Simulation summary

[r2SCAN+rVV10] C13H19N3S2 [P-1, triclinic]: unit cell volume (Z = 2) = 700.8 Å³
[SevenNet-0 (machine-learned potential)] potassium hexafluoroiodate(V) (KIF6) [R-3, rhombohedral] (remark: doubtful): cell volume V (hexagonal axes) = 417.5 Å³, number of atoms in the cell = 24, volume per atom = 17.40 Å³
[r²SCAN] intermetallic MnAu12In3 [P4/mmm, tetragonal]: cell volume V (16 atoms) = 289.3 Å³
[HSE] β-plumbic oxide: cell volume (6 atoms) = 83.22 Å³
[GGA-PBEsol] CaMg5P4 (calcium magnesium phosphide) [P-3m1, trigonal]: unit cell volume = 201.7 Å³, number of formula units Z = 1
[PBE+D3(BJ)] Al2AsSb [P-4m2]: unit-cell volume = 103.4 Å³, number of formula units Z = 1
[r²SCAN] Ga5As3S3 [Pmm2, orthorhombic]: cell volume (Z = 1) = 251.4 Å³
[r²SCAN] Ti3SnN2 (titanium tin nitride) [P63/mmc, hexagonal]: cell volume V = 151.4 Å³, number of formula units Z = 2, volume per atom = 12.62 Å³
[AM05] CaCu5-type LaCo5 [P6/mmm]: unit cell volume = 82.22 Å³, number of atoms in the cell = 6
[HSEsol] RbK2Ag3P2 (rubidium potassium silver phosphide) [R-3m, rhombohedral]: cell volume V (hexagonal axes, Z = 3) = 633.1 Å³, volume per atom = 26.38 Å³
[GGA-PBEsol] AlMoSiN [P63mc, hexagonal]: unit-cell volume = 95.11 Å³, number of formula units Z = 2
[CHGNet 0.3.0 (machine-learned potential)] MnCoW2O8 [P2]: unit cell volume = 142.3 Å³, number of formula units Z = 1